DFT results

| Crystal | Space group | Case | Method | Remark | Result |
|---|---|---|---|---|---|
| TlCs2Sb | P21/m, monoclinic | - | r2SCAN+rVV10 shifted to the HSE06 gap | - | n at 589 nm along the indicatrix axis 39° from the crystallographic c axis 2.45; refractive index at 589 nm in a direction 20° from the a axis 3.19; index of refraction for b-polarized light (589 nm) 3.66 |
| WNbTe4 | Cm, monoclinic | - | r2SCAN+rVV10 | - | principal component of the electric field gradient at the niobium site -4.08 ×10²¹ V/m²; electric field gradient asymmetry η at the niobium nucleus 0.39; magnitude of e²qQ/h at the Nb site 31.5 MHz; maximum niobium nuclear quadrupole resonance (NQR) frequency 5.19 MHz; principal component of the electric field gradient at the tungsten site -15.6 ×10²¹ V/m²; electric field gradient asymmetry η at the tungsten nucleus 0.95 |
| PtTlH4 | C2/c | - | r2SCAN meta-GGA | - | per-atom electron population of the occupied Pt(5d) states 8.8; centroid of the occupied Pt 5d PDOS (EF = 0) -4.59 eV; per-atom electron population of the occupied Tl(6s) states 1.9; centroid of the occupied Tl 6s PDOS (EF = 0) -5.37 eV; per-atom electron population of the occupied Tl(6p) states 0.9; centroid of the occupied Tl 6p PDOS (EF = 0) -4.30 eV |
| Ba2GaBiO | P21/m | - | r2SCAN+rVV10 | - | calculated min. direct gap 0.48 eV; calculated band gap including spin-orbit coupling 0.29 eV |
| film of WSi2(001) on TeO3(01-12) | - | - | r2SCAN+rVV10 with HSE06 band edges | this method failed a lab check: a barrier's change between two metals on one substrate | electron injection barrier 0.06 eV; hole injection barrier 3.09 eV |
| Ba3S4I2 | C2/c, monoclinic | point defect Se_I | r2SCAN+rVV10 with HSE06 band edges | - | emission linewidth at 300 K for electron capture by the 0 charge state 0.41 eV |
| BiRhAs | P21/c, monoclinic | - | r2SCAN meta-GGA | - | maximum ρλ over the transport axes 471 ×10⁻¹⁶ Ω m² |
| B2 WMo | Pm-3m | - | r2SCAN meta-GGA | - | slope of ω(P) for the highest-energy phonon 1.5 cm-1/GPa; γi of the highest-frequency mode 2.36; lowest mode Grüneisen parameter γi, excluding modes below 50 cm-1 2.36; bulk modulus 299 GPa |
| AgSnO5P | C2/c, monoclinic | point defect V_Ag | r2SCAN with HSE06 band edges | further charges may be stable | (0/-) thermodynamic transition level above the valence band edge 1.28 eV; (0/-) thermodynamic transition level below the conduction band edge 1.91 eV |
| InSe | I4/mmm, tetragonal | - | HSE06 + spin-orbit coupling | - | undoped electrical conductivity over relaxation time along the a axis at 300 K 0.20 ×10¹⁸ per Ω m s; undoped electrical conductivity over relaxation time along the a axis at 600 K 1.9 ×10¹⁸ per Ω m s; undoped electrical conductivity over relaxation time along the a axis at 900 K 5.1 ×10¹⁸ per Ω m s; σc/τ (undoped, 300 K) 0.39 ×10¹⁸ per Ω m s; σc/τ (undoped, 600 K) 3.6 ×10¹⁸ per Ω m s; σc/τ (undoped, 900 K) 10 ×10¹⁸ per Ω m s |
| InAg4Mg | C2/m, monoclinic | - | r2SCAN meta-GGA | - | shear elastic modulus 18.6 GPa; E-modulus 52.2 GPa; transverse contraction ratio 0.40; density ρ 8.68 g/cm³; bulk modulus −V(∂P/∂V) 86.4 GPa; universal anisotropic index 51 |
| Sc2AsP | P63/mmc, hexagonal | - | r2SCAN meta-GGA | - | Bader volume averaged over Sc sites 10.8 Å^3; Bader volume averaged over As sites 30.0 Å^3; Bader volume averaged over P sites 28.1 Å^3 |
| Ra3BaO4 | Cmmm | on the lattice of Ra3SrO4 | r2SCAN meta-GGA | - | lowest zone-centre optic mode frequency (negative when imaginary) 41.33 cm⁻¹; ε∞ (isotropic average) 3.957; direction-averaged n(0) 1.989 |
| K2PbNiN6O12 | Fm-3, cubic | - | r2SCAN+U | - | vibrational free energy at 50 K 84 meV per atom; vibrational free energy at 100 K 81 meV per atom; vibrational free energy at 200 K 67 meV per atom; vibrational free energy at 298 K 44 meV per atom; vibrational free energy at 600 K -57 meV per atom; vibrational free energy at 1000 K -244 meV per atom |
| InP(100)/PbZrO3(001) heterostructure | - | - | r2SCAN+rVV10 with HSE06 band edges | - | valence band offset ΔEv (positive if lower in PbZrO3) 1.08 eV; conduction band offset ΔEc (positive if lower in PbZrO3) -1.07 eV |
| Rh4Ti4Sb3As | P-43m, cubic | - | r2SCAN meta-GGA | - | strong-absorption edge at α = 10 × 10⁴ cm⁻¹ 1.917 eV; R at 589 nm 57.70 %; refractive index n (λ = 589 nm) 6.758; extinction coefficient κ (λ = 589 nm) 1.927; refractive index n (λ = 193 nm) 1.576; extinction coefficient κ (λ = 193 nm) 2.342 |
| amorphous W-Zn (38 at.% Zn, balance W) | - | - | r2SCAN meta-GGA | a learned potential made the glass; some cells are partly ordered | density ρ 14.9 g/cm³ |
| AlAg2BaS4 | I222, orthorhombic | - | r2SCAN meta-GGA | - | wavelength of the reflectance dip 550 nm; R_min at the reflectivity dip 11 % |
| AlZrSc2 | I-4m2, tetragonal | - | r2SCAN meta-GGA | - | net magnetic moment μ 0.00 μB per atom |
| Fe8Ti3Y | R3m, rhombohedral | - | r2SCAN meta-GGA | - | ΔEf -0.14 eV/atom |
| Mo2Se3S | P3m1, trigonal | at a temperature of 600 K | r2SCAN+rVV10 | - | median phonon group velocity (heat-carrying modes, κ_max direction) 2.7 km/s; median heat-carrier lifetime in the most thermally conductive direction 15 ps |
| NiMg7Si4O16 | P-1, triclinic | at a temperature of 300 K | r2SCAN+U | - | cubic force at classical thermal amplitudes (% of harmonic) 13; percent of heat-carrying phonon scattering due to four-phonon processes 3; percent of lattice heat conduction due to interband phonon tunneling 6 |
| Fe9Ge | C2/m, monoclinic | at a pressure of 10 GPa | HSE06 hybrid DFT | - | density of states within about 0.2 eV of the Fermi energy 0.313 states/eV per atom; DOS spin polarization near EF -30.00 %; maximum local spin moment 3.005 Bohr magnetons |
| amorphous gallium tin oxide (Ga0.74Sn0.26O1.63) | - | - | r2SCAN+rVV10 | a learned potential made the glass | density ρ 5.74 g/cm³ |